Simulation summary

Task: estimate the r2SCAN+U result for NpBaCs2O5 [#71].
Answer: ΔE_hull 30 meV per atom and density 6.40 g/cm³

Q: What does RS-DDH give for InAsO3 [#160]?
A: The calculated lowest direct band-gap energy E_dir is 6.019 eV.

Task: estimate the DFT (r2SCAN) result for ordered Cs0.5Rb0.5AlS2 [#5] (-2% uniaxial strain parallel to [010]).
Answer: strain energy 0.779 meV per atom and uniaxial tensile stress (negative in compression) -0.415 GPa

Task: estimate the r2SCAN+rVV10 result for Bi2FrCl7 [#65].
Answer: ΔE_hull 35 meV per atom, density 4.56 g/cm³ and formation energy per atom including spin-orbit coupling -1.361 eV atom⁻¹

Q: What does r2SCAN+rVV10 with HSE06 band edges give for Cl on Se's site in SrTeSe2 [Pm] (site 2c at 0.51 0.25 0.14, in the growth that favours it most)?
A: The defect formation energy at mid-gap is 0.77 eV.

Task: estimate the DFT (r2SCAN) result for ScTi2Pt9 [P4/mmm].
Answer: average partial charge on scandium by Bader partitioning 1.72 e, average partial charge on titanium by Bader partitioning 1.70 e and average partial charge on platinum by Bader partitioning -0.57 e

Q: What does DFT (r2SCAN) give for Cl at the O position neighboring a vacancy on the Zr sublattice in baddeleyite (ZrO2) (remark: Cl_O–v_Zr can rearrange into a lower defect)?
A: The (3-/-) charge transition level above the VBM is 1.25 eV.

Task: estimate the r2SCAN+U and HSE06 result for Fe2O3 [Pna21].
Answer: C11 305 GPa, C12 141 GPa, C13 141 GPa, C22 257 GPa, C23 144 GPa and C33 264 GPa

Q: What does DFT (r2SCAN) give for BaSi2O5 [#15]?
A: The highest longitudinal-optic (LO) polar mode frequency is 1182 cm-1.

Task: estimate the hybrid DFT (HSE06) result for NpKCs2O4 [#10].
Answer: calculated minimum direct band gap 2.92 eV

Task: estimate the DFT (r2SCAN) result for Pt9CoTi2 [#123].
Answer: partial DOS of Ti 3d states at EF per eV and Ti atom 0.27, partial DOS of Co 3d states at EF per eV and Co atom 0.27 and partial DOS of Pt 5d states at EF per eV and Pt atom 0.62

Q: What does DFT (r2SCAN) give for Rh2Hf3C2 [#139]?
A: The unscreened plasma energy of the conduction electrons is 3.53 eV, the minimum Drude plasma frequency over polarization directions is 1.01 eV, the lowest plasmon energy is 16.59 eV, the αs (opaque sample) is 50 %, the visible transmittance T_vis at a film thickness of 10 nm is 30 % and the energy width ΔE of the hyperbolic window is 0.31 eV.